Computed values

[GGA-PBEsol] Ga2B2AsBi3 [C2]: volume of the conventional unit cell (Z = 2) = 371.3 Å³
[r2SCAN+D4] PtTe [P63mc]: volume of the conventional unit cell = 191.4 Å³, number of atoms in the cell = 8, volume per atom = 23.92 Å³
[MACE-MPA-0 (machine-learned potential)] HfZrSb [C2/c]: volume of the conventional unit cell (Z = 8) = 535.6 Å³
[PBE0] rubidium tetrafluoroaurate(III) [P4_2/m]: volume of the conventional unit cell (12 atoms) = 355.0 Å³
[B3LYP+SOC] zinc-blende aluminum monophosphide: volume of the conventional unit cell (Z = 4) = 167.9 Å³
[r2SCAN+rVV10] Hg2Mo3Br8 [P-1]: volume of the conventional unit cell (26 atoms) = 734.5 Å³
[PET-MAD-S 1.6 (machine-learned potential)] MgCd5S6 [C222]: volume of the conventional unit cell (24 atoms) = 597.0 Å³
[r2SCAN+rVV10] RbPbAlTe3 [Cmcm]: volume of the conventional unit cell (Z = 4) = 874.8 Å³
[MACE-MPA-0+D3(BJ) (machine-learned potential)] GaP [R-3m]: volume of the conventional unit cell (hexagonal axes) = 240.6 Å³, number of formula units Z = 6
[GGA-PBEsol] TaNb3AsN3 [Pmm2]: volume of the conventional unit cell = 98.24 Å³, number of formula units Z = 1
[LDA] WPF [P-6m2]: volume of the conventional unit cell (Z = 2) = 84.88 Å³
[SevenNet-0 (machine-learned potential)] TiV2NbO8 [Cmm2]: volume of the conventional unit cell = 266.6 Å³, number of atoms in the cell = 24
[HSE] LiFeBr2I2 [C2]: volume of the conventional unit cell = 473.3 Å³, number of formula units Z = 2, volume per atom = 39.44 Å³
[LDA] BaAuSeF [P4/nmm]: volume of the conventional unit cell (Z = 2) = 165.2 Å³, volume per atom = 20.65 Å³
[PBE+D3(BJ)] MoReS4 [C2/m]: volume of the conventional unit cell (24 atoms) = 408.7 Å³
[r²SCAN] CaCoC2 [Amm2]: volume of the conventional unit cell = 100.5 Å³, number of formula units Z = 2
[MACE-MPA-0 (machine-learned potential)] Ta3MoCo2 [Fmm2]: volume of the conventional unit cell (24 atoms) = 362.9 Å³
[r²SCAN] BeAlB [P-3m1]: volume of the conventional unit cell = 183.8 Å³, number of atoms in the cell = 18, volume per atom = 10.21 Å³
[Stillinger-Weber (force field)] Cd6S4TeSe [Cm]: volume of the conventional unit cell (Z = 2) = 639.8 Å³
[GGA-PBEsol] SnGeTe2 [C2]: volume of the conventional unit cell = 686.9 Å³, number of formula units Z = 6
[N12] Bi2AsS [R-3m]: volume of the conventional unit cell (hexagonal axes, 12 atoms) = 304.0 Å³
[EAM (force field)] Ag [Fm-3m]: volume of the conventional unit cell = 68.42 Å³, number of atoms in the cell = 4
[r2SCAN+U] GeVO4 [Cmmm]: volume of the conventional unit cell = 114.6 Å³, number of atoms in the cell = 12
[PET-OMat-S (machine-learned potential)] Ti4GeC2Bi [P-6m2]: volume of the conventional unit cell = 118.5 Å³, number of formula units Z = 1, volume per atom = 14.81 Å³